1. ZrCu4Se4 (I-42m): r2SCAN shifted to the HSE06 gap calculated onset above band gap 0.03 eV, onset of direct absorption at 10 per μm 3.10 eV, direct absorption at 589 nm 0.00 per μm, efficiency of an ideal solar cell 0.5 μm thick by direct absorption 11.3 %